| compound | symmetry | method | Sommerfeld coefficient γ [mJ/(mol K²)] |
|---|---|---|---|
| AlCo2Ca2C | Immm, no. 71 | PBEsol with the coupling to phonons | 16.95 |
| NbTi4C4N | R-3m, no. 166 | PBEsol with the coupling to phonons | 9.28 |
| In2AcLa5 | I4/mmm, no. 139 | PBEsol with the coupling to phonons | 75.98 |
| Hg2PtSrBa5 | I4mm, no. 107 | PBEsol with the coupling to phonons | 21.55 |
| InMo2Ti3 | P4/mmm, no. 123 | PBEsol with the coupling to phonons | 18.83 |
| WNb5 | P4/mmm, no. 123 | PBEsol with the coupling to phonons | 32.50 |
| Ir4YSr | F-43m, no. 216 | PBEsol with the coupling to phonons | 39.43 |
| Sr2Rh2Ir3B4 | F222 | PBEsol with the coupling to phonons | 19.83 |